{"compound": "CaMg3GeN4", "space_group": "No. 8", "system": "missing calcium atom", "method": "DFT-HSE06", "E(-1/-2) - E_VBM [eV]": 1.06, "E_CBM - E(-1/-2) [eV]": 1.26}
{"compound": "CaCuAs", "space_group": "No. 194", "system": "calcium-on-copper antisite", "method": "DFT-HSE06", "E(+1/0) - E_VBM [eV]": 0.49, "E_CBM - E(+1/0) [eV]": 0.02}